Cu$_2$HgSiSeSTe$_2$ (Cm)
functional: HSE06
ΔE$_{mix}$ vs. Fmm2 Cu$_2$HgSiS$_2$Te$_2$ and Fmm2 Cu$_2$HgSiSe$_2$Te$_2$: -2.375 meV per atom